Simulation summary

crystal & symmetry & theory & result \\
\hline
MgZn3W4O16 & P2 & DFT-r2SCAN & unit cell volume 262.8 Å³; number of formula units Z 1 \\
KBOS & P-6, no. 174 & DFT (LDA) & cell volume V (Z = 3) 259.4 Å³; volume per atom 21.62 Å³ \\
RbLi4NbO5 & P-1 & DFT-r2SCAN & cell volume V (22 atoms) 244.4 Å³ \\
InTe3 & P1, no. 1 & DFT-r2SCAN & volume of the unit cell 316.1 Å³; number of formula units Z 2 \\
CaSrLi2As2 & P-3m1, no. 164 & DFT-HSE06 & unit cell volume 132.5 Å³; number of formula units Z 1; volume per atom 22.09 Å³ \\
AuFe8B8 & Immm, no. 71 & DFT-r2SCAN & conventional cell volume (34 atoms) 294.4 Å³; volume per atom 8.660 Å³ \\
NiPdGe2 & Pmn21, no. 31 & DFT (LDA) & unit cell volume 114.6 Å³; number of formula units Z 2 \\
Na4SiGeO6 & Cm, no. 8 & AM05 & volume of the conventional unit cell 328.6 Å³; number of atoms in the cell 24; volume per atom 13.69 Å³ \\
ReNbTaB & Cmcm, no. 63 & DFT-r2SCAN & unit-cell volume 220.0 Å³; number of atoms in the cell 16 \\
MoTi & Cmmm, no. 65 & PET-OMat-S (machine-learned potential) & volume of the conventional unit cell 63.78 Å³; number of atoms in the cell 4 \\
Zr2YN3 & I4/mmm, no. 139 & DFT-PBEsol & unit-cell volume (Z = 2) 150.1 Å³ \\
Ga2Cu2ZrY & P-6m2, no. 187 & r2SCAN-L & unit cell volume 107.5 Å³; number of atoms in the cell 6 \\
AgIn3 & P-6m2 & r2SCAN+D3(BJ) & unit cell volume 92.27 Å³; number of formula units Z 1 \\
RuCaO3 & P6322, no. 182 & HSEsol & unit cell volume 129.0 Å³; number of formula units Z 2 \\
BaAg3Ga & I4mm & OFR2 & conventional cell volume (10 atoms) 232.6 Å³ \\
InAsO4 & I41/amd, no. 141 & MS2 & cell volume V (24 atoms) 293.4 Å³ \\
GaAlSeS & P3m1 & DFT (LDA) & unit-cell volume 89.09 Å³; number of formula units Z 1 \\
MoWO6 & P4mm, no. 99 & WC & cell volume V 112.1 Å³; number of formula units Z 1; volume per atom 14.01 Å³ \\
chalcopyrite NaPN2 & I-42d, no. 122 & r2SCANh & unit cell volume (16 atoms) 170.6 Å³ \\
ordered Ge0.75Si0.25O2 & C2, no. 5 & DFT-PBEsol & unit-cell volume (24 atoms) 353.2 Å³ \\
SnGeO4 & Cmmm & MACE-MPA-0 (machine-learned potential) & unit-cell volume 133.5 Å³; number of formula units Z 2; volume per atom 11.13 Å³ \\
scheelite-type LaAsO4 & - & DFT-r2SCAN & unit cell volume 319.9 Å³; number of formula units Z 4 \\
CdCl2-type NiI2 & - & optB88-vdW & cell volume (hexagonal axes, Z = 3) 261.6 Å³ \\
B2 CoTi & Pm-3m, no. 221 & DFT (LDA) & unit cell volume (Z = 1) 24.42 Å³ \\